Simulation summary

With r2SCAN, we obtain for SrVSeO6 (P-31c) an E(VB) − E(VB−1) in the spin channel of the valence-band maximum of 0.00 eV.
With r2SCAN+rVV10, we obtain for Rb2NaEuCl6 (Fm-3m) an E(VB) − E(VB−1) in the spin channel of the valence-band maximum of 0.00 eV and an absolute energy difference between the majority- and minority-spin VBMs of 0.22 eV.
With r2SCAN+rVV10, we obtain for PuH2Br (R-3m) an E(VB) − E(VB−1) in the spin channel of the valence-band maximum of 0.01 eV.
With r2SCAN+rVV10, we obtain for Cs2PaBr5F (I4mm) an E(VB) − E(VB−1) in the spin channel of the valence-band maximum of 2.55 eV and an absolute energy difference between the majority- and minority-spin VBMs of 2.55 eV.